Simulation summary

We ran DFT-PBEsol on GaInCu<sub>2</sub>O<sub>4</sub> (P2/m) and found that its bulk modulus K is 149 GPa. We ran DFT-PBEsol on PbGeSO<sub>6</sub> (P312) and found that its bulk modulus K is 132 GPa. When Ga<sub>5</sub>Ru<sub>6</sub>Sc (Immm) is calculated with DFT (r2SCAN), the bulk modulus K is 206 GPa. When Sc<sub>6</sub>CSb<sub>2</sub> (Fm-3m) is calculated with DFT (r2SCAN), the bulk modulus K is 83 GPa. When WCrYO<sub>6</sub> (Pna2<sub>1</sub>) is calculated with r2SCAN+U, the bulk modulus K is 181 GPa. We ran PET-OMat-S (machine-learned potential) on V<sub>2</sub>TiC (Cmcm) and found that its bulk modulus K is 213 GPa. We ran DFT (r2SCAN) on Zn<sub>6</sub>CuNi (I4/mmm) and found that its bulk modulus K is 118 GPa. We ran r2SCAN+D4 on NbTeSeI<sub>2</sub> (P1) and found that its bulk modulus K is 20 GPa. We ran DFT (r2SCAN) on Ni<sub>2</sub>CoSr (R-3m) and found that its bulk modulus K is 73 GPa. When Ca<sub>4</sub>AsSe<sub>2</sub>Cl (I4/mmm) is calculated with MACE-MPA-0 (machine-learned potential), the bulk modulus K is 44 GPa. We ran DFT (r2SCAN) on AgPd2(PO4)2 (Fddd) and found that its bulk modulus K is 91 GPa. We ran DFT (r2SCAN) on Sc<sub>3</sub>C<sub>2</sub> (P3m1) and found that its bulk modulus K is 98 GPa. We ran DFT (r2SCAN) on K3Sc(PO4)2 (P-3) and found that its bulk modulus K is 66 GPa. When Fe<sub>5</sub>SiO<sub>8</sub> (R3m) is calculated with r2SCAN+U, the bulk modulus K is 184 GPa. When V<sub>2</sub>Bi<sub>24</sub>O<sub>41</sub> (P222) is calculated with DFT (r2SCAN), the bulk modulus K is 56 GPa. We ran DFT-PBEsol on AlMo<sub>2</sub> (I4/mmm) and found that its bulk modulus K is 203 GPa.